1. Au1 Pd2 Zr1 (space group I4/mmm, no. 139), at 5 GPa: WC DOS near E_F (about ±0.2 eV) 0.325 states/eV per atom, mean Fermi velocity ⟨v_F⟩ 5.904 10⁵ m/s
2. Ag1 Ir1 W2 (space group Pmmm, no. 47): rev-vdW-DF2 DOS near E_F (about ±0.2 eV) 0.554 states/eV per atom, mean Fermi velocity ⟨v_F⟩ 4.580 10⁵ m/s
3. Au1 La3 Rh1 (space group Cmcm, no. 63), (110) facet, 11.7 Å film: r2SCAN+SOC DOS near E_F (about ±0.2 eV) 1.009 states/eV per atom
4. Mg1 Mo1 Zr2 (space group P4/mmm, no. 123), +2.25% uniaxial strain along [001], other dimensions held: r²SCAN DOS near E_F (about ±0.2 eV) 0.925 states/eV per atom, mean Fermi velocity ⟨v_F⟩ 3.139 10⁵ m/s, E_strained − E_unstrained 2.394 meV/atom, σ (uniaxial, tension positive) 1.666 GPa
5. BaMg2Sn2 (space group P4/nmm), (100) surface, 4.9 Å film: BEEF-vdW (remark: doubtful) DOS near E_F (about ±0.2 eV) 0.448 states/eV per atom
6. ZrRuCoGa (space group F-43m): r2SCAN-L DOS near E_F (about ±0.2 eV) 0.131 states/eV per atom
7. BaZrPd2Sb2 (space group P-3m1): vdW-DF-cx DOS near E_F (about ±0.2 eV) 0.477 states/eV per atom
8. As1 Cu3 S4 (space group P4̄3m, no. 215), +2% uniaxial strain along [110]: r²SCAN DOS near E_F (about ±0.2 eV) 0.289 states/eV per atom, E_strained − E_unstrained 1.970 meV/atom, σ (uniaxial, tension positive) 1.663 GPa
9. Pd1 Pt5 (space group P4/mmm, no. 123): r2SCAN+rVV10 DOS near E_F (about ±0.2 eV) 1.739 states/eV per atom
10. ordered Hf₀.₈Ti₀.₂N (space group I4/m, no. 87): GGA-PBEsol DOS near E_F (about ±0.2 eV) 0.365 states/eV per atom, shear modulus (VRH average) 168.9 GPa, E_Hill 422.2 GPa, C11 567.1 GPa, C12 157.3 GPa, C13 114.6 GPa
11. Ti4Zn (space group I4/mmm): HSE (remark: doubtful: it relaxed to a cell whose proportions differ from the given one's by over 8%) DOS near E_F (about ±0.2 eV) 0.744 states/eV per atom
12. In1 Ni6 Ti1 (space group P4/mmm, no. 123), on the lattice of VNi6In: r²SCAN DOS near E_F (about ±0.2 eV) 0.779 states/eV per atom